Computed values

Crystal & Symmetry & System & Method & Remark & Result \\
\hline
TaRh3 & P63/mmc & - & PBEsol+DMFT & - & electronic heat capacity coefficient 6.736 mJ/(mol K²) \\
WMoPt2 & Pmmm & - & PBEsol+DMFT & - & electronic heat capacity coefficient 8.900 mJ/(mol K²) \\
B2 ScIr & Pm-3m & - & r²SCAN & - & directionally averaged linear coefficient of thermal expansion (CTE) at 300 K 7.241 ×10⁻⁶ K⁻¹; average Grüneisen parameter at 300 K 1.701; isobaric heat capacity at 300 K 46.88 J/(mol K); third-law entropy at 298.15 K 63.46 J/(mol K) \\
FeGe2 & I4/mcm & -1.5% uniaxial strain along [001] & PBEsol+DMFT & - & electronic heat capacity coefficient 33.06 mJ/(mol K²) \\
HoZnIn & P63/mmc & - & r²SCAN & - & hull distance 0.0 meV per atom; electronic density of states at the Fermi level N(E_F) 0.58 per eV per atom; bare Sommerfeld coefficient 4.11 mJ/(mol K²); ρ 8.64 g/cm^3 \\
La2MnSb4 & P-4m2 & - & r2SCAN, harmonic & - & ratio of upper to lower edge energy of the lowest-energy phonon gap with the r2SCAN meta-GGA (taken as 1 if gapless) 1.25; r2SCAN ZPE 20.4 meV per atom; S_vib(298 K, r2SCAN) 303.1 J/(mol K) \\
MgRh2Al & P4/mmm & - & PBEsol+DMFT & - & electronic heat capacity coefficient 3.008 mJ/(mol K²) \\
YInSe3 & Cmc21 & - & harmonic phonons in HSE06+D3 (as a correction to r2SCAN+rVV10's) & - & upper edge divided by lower edge of the lowest-frequency gap in the HSE06 phonon spectrum (set to 1 without a gap) 1; zero-point vibrational energy calculated with HSE06 25.8 meV per atom; lattice vibrational entropy at 298 K from HSE06 harmonic phonons 197.5 J/(mol K); HSE06 harmonic constant-volume heat capacity C_V at 298 K 119.0 J/(mol K) \\
Y2Fe3Ir2B4 & Fmmm & - & r²SCAN & - & hull distance 95 meV per atom; E_coh 6.06 eV atom⁻¹; electronic density of states at the Fermi level N(E_F) 0.48 per eV per atom; bare Sommerfeld coefficient 12.4 mJ/(mol K²); ρ 8.95 g/cm^3; heat of formation with spin-orbit effects included -0.488 eV atom⁻¹ \\
Ag3Sb with 4 of 18 Ag atoms replaced by Cu & - & - & r²SCAN & - & volume change on formation from the elements -5.59 %; formation enthalpy 0.0858 eV/atom; formation energy relative to competing phases 0.086 eV/atom \\
Mg6In5Sn & Cmmm & - & r²SCAN & - & hull distance 31 meV per atom; E_coh 2.26 eV atom⁻¹; electronic density of states at the Fermi level N(E_F) 0.33 per eV per atom; bare Sommerfeld coefficient 9.2 mJ/(mol K²); ρ 5.09 g/cm^3; heat of formation with spin-orbit effects included -0.131 eV atom⁻¹ \\
nickel-gold-boron-phosphorus glass (44 at.% Ni, 31 at.% Au, 18 at.% B and 7 at.% P) & - & - & r²SCAN & a learned potential made the glass & vibrational entropy S_vib at 300 K 3.94 k_B per atom; zero-point energy 40.8 meV per atom \\
La2Y3S4 & C2/m & - & r²SCAN & - & hull distance 51 meV per atom; E_coh 5.60 eV atom⁻¹; electronic density of states at the Fermi level N(E_F) 0.53 per eV per atom; bare Sommerfeld coefficient 11.25 mJ/(mol K²); ρ 5.02 g/cm^3 \\
Y2TaRu5Si2 & P4/mbm & - & r²SCAN & - & hull distance 0.0 meV per atom; E_coh 6.43 eV atom⁻¹; electronic density of states at the Fermi level N(E_F) 0.30 per eV per atom; bare Sommerfeld coefficient 7.1 mJ/(mol K²); ρ 9.47 g/cm^3; heat of formation with spin-orbit effects included -0.730 eV atom⁻¹ \\
ordered Pd3Te1.5Se0.5 & R3 & - & PBEsol+DMFT & - & electronic heat capacity coefficient 4.050 mJ/(mol K²) \\
Y5Ru2Pt & I4/mcm & - & r²SCAN & - & hull distance 23 meV per atom; E_coh 5.42 eV atom⁻¹; electronic density of states at the Fermi level N(E_F) 0.76 per eV per atom; bare Sommerfeld coefficient 14.32 mJ/(mol K²); ρ 7.34 g/cm^3; heat of formation with spin-orbit effects included -0.557 eV atom⁻¹ \\
NaPu2F6 & I4/mmm & - & r2SCAN+U & - & hull distance 37 meV per atom; electronic density of states at the Fermi level N(E_F) 0.63 per eV per atom; bare Sommerfeld coefficient 13.41 mJ/(mol K²); ρ 7.48 g/cm^3; DOS at E_F with SOC 0.77 per eV per atom \\
Sc2Zn2Ga3 & Cmcm & - & r²SCAN & - & hull distance 39 meV per atom; E_coh 3.30 eV atom⁻¹; electronic density of states at the Fermi level N(E_F) 0.31 per eV per atom; bare Sommerfeld coefficient 5.11 mJ/(mol K²); ρ 5.84 g/cm^3 \\
PdPt3Ga & Cmcm & - & r²SCAN & - & hull distance 38 meV per atom; E_coh 5.15 eV atom⁻¹; electronic density of states at the Fermi level N(E_F) 0.71 per eV per atom; bare Sommerfeld coefficient 8.40 mJ/(mol K²); ρ 16.94 g/cm^3; heat of formation with spin-orbit effects included -0.338 eV atom⁻¹ \\
Cs3MnF7 & P4/mbm & - & r2SCAN+U & - & vibrational entropy S_vib at T = 50 K 74 J/(mol K); vibrational entropy S_vib at T = 100 K 163 J/(mol K); vibrational entropy S_vib at T = 200 K 292 J/(mol K); vibrational entropy S_vib at T = 298 K 382 J/(mol K); vibrational entropy S_vib at T = 600 K 559 J/(mol K); vibrational entropy S_vib at T = 1000 K 695 J/(mol K) \\
MgMnF4 & Cmmm & - & r2SCAN+U, quasi-harmonic to first order, at constant pressure, with the electrons' part, if any & - & r2SCAN+U isobaric heat capacity at 300 K 127.8 J/(mol K) \\
Y2HfCo & Pnma & - & r²SCAN & - & hull distance 208 meV per atom; E_coh 4.83 eV atom⁻¹; electronic density of states at the Fermi level N(E_F) 1.06 per eV per atom; bare Sommerfeld coefficient 9.96 mJ/(mol K²); ρ 7.30 g/cm^3; heat of formation with spin-orbit effects included -0.002 eV atom⁻¹ \\
VAu & P21/m & - & PBEsol+DMFT & - & electronic heat capacity coefficient 5.222 mJ/(mol K²) \\
CdAs2 & I4122 & - & r²SCAN & - & directionally averaged linear coefficient of thermal expansion (CTE) at 300 K 9.152 ×10⁻⁶ K⁻¹; average Grüneisen parameter at 300 K 0.775; isobaric heat capacity at 300 K 71.79 J/(mol K); third-law entropy at 298.15 K 117.12 J/(mol K) \\